First-principles data

We ran r2SCAN on ScHfPt intermetallic (space group Pnma, #62) and found that its Sc 3d orbital occupancy per atom is 1.7, its Sc 3d-band center vs. E_F (occupied states) is -1.89 eV, its Hf 5d orbital occupancy per atom is 3.1, its Hf 5d-band center vs. E_F (occupied states) is -2.42 eV, its Pt 5d orbital occupancy per atom is 8.8 and its Pt 5d-band center vs. E_F (occupied states) is -4.23 eV.
When La6BiAs5 (lanthanum bismuth arsenide) (space group C2/m, #12) is calculated with r²SCAN+rVV10, the elastic modulus c46 is 18.1 GPa.
When the (10-10) surface of hexagonal SrNiO3 (space group P63/mmc) (ending in Sr over O, from the bulk band edges) is calculated with r²SCAN+U, the surface electron affinity χ is 2.91 eV.
When AuP (gold phosphide) (space group Imma, #74) is calculated with r2SCAN, the cell volume per atom is 22.8 Å^3/atom.
We ran r2SCAN on La2Ni3PdGe4 (lanthanum nickel palladium germanide) (space group P-4m2, #115) and found that its optical dielectric constant (real part, 633 nm) is 1.0 and its imaginary relative permittivity (2nk) at 633 nm is 14.
We ran r²SCAN+rVV10 on a SrF2(110)/CuBSe2(101) junction and found that its interfacial work of separation is 0.512 J/m^2, its d_min (film–substrate) is 1.40 Å and its dipole potential step across the interface is -1.81 eV.
When C14H14CoN8O2 (space group P21/c, #14) is calculated with r²SCAN+rVV10, the hole effective mass along b is 1.7 m_e and the hole mass parallel to the c-axis is 2.4 m_e.
When the VGe2/α-Ga2O3(0001) interface is calculated with r2SCAN, the areal energy density of the interface is 0.97 J/m^2.
We ran HSE06 on the titanium-nitrogen pair (Ti_Hf–N_O) in hafnon (HfSiO4) (remark: shallow levels aren't counted) and found that its lowest stable charge state is -3 e.
When a two-dimensional crystal of AgNCO (space group P21/m, #11) (1-layer slab) is calculated with rVV10, the ΔH_f is -0.23 eV/atom.
We ran r2SCAN on the Ba 3d core level of Ba3SrTi4O12 (space group I4mm) (reference: barium, in space group 229) and found that its core-level-to-VBM binding energy difference is 777.29 eV, its binding energy shift ΔE_B is -3.21 eV, its core-level binding energy shift due to initial-state effects is -4.94 eV and its final-state part of the XPS binding energy shift is 1.73 eV.
We ran r2SCAN on Hf3Ni4Sb4 (hafnium nickel antimonide) (space group I-42m, #121) (remark: without LO-TO splitting) and found that its top zone-centre optical mode is 237 cm-1.
We ran r2SCAN on Ba2CaWN4 (barium calcium tungsten nitride) (space group Fddd, #70) and found that its electron effective mass for density of states calculations is 2.0 m_e, its N_c at 300 K is 7.1e+19 cm⁻³, its energy difference between the first and second conduction bands is 0.00 eV, its hole effective mass is 1.6 m_e, its valence band DOS mass is 2.3 m_e and its effective density of states for holes at T = 300 K is 8.7e+19 cm⁻³.
We ran r²SCAN+U on the (010) surface of MnNbO4 (manganese niobium oxide) (space group C2/m, #12) (MnNbO4-terminated, with MnNbO4 beneath, from the bulk band edges) and found that its surface electron affinity χ is 5.19 eV.
When Ba4LaTiNb3O15 (space group P3m1, #156) is calculated with HSE06, the ion-clamped dielectric constant is 4.59, the refractive index n is 2.14, the refractive index anisotropy (Δn) is 0.131, the reflectance R (hν < E_g) is 0.132 and the electronic polarizability volume is 43.3 Å³ per formula unit.
When amorphous Si77Ti23 oxide is calculated with r2SCAN (remark: a learned potential made the glass), the total dielectric constant (electronic + ionic) is 5.266.